First-principles data

zinc-blende ZnSe (F-43m), F on Se's site, in the growth that favours it most
functional: r2SCAN with HSE06 band edges
formation energy with Fermi level in mid gap: 1.08 eV

DyPdBi (F-43m), Sb on Bi's site, in the growth that favours it most
functional: r2SCAN with HSE06 band edges
formation energy with Fermi level in mid gap: 0.02 eV